- wurtzite GaN (space group P6_3mc), arsenic at the nitrogen position neighboring magnesium at the gallium position: HSE06 (remark: As_N–Mg_Ga(+3) has rearranged away from the named sites; As_N–Mg_Ga can rearrange into a lower defect) net spin magnetic moment ms at defect charge +3 0 μ_B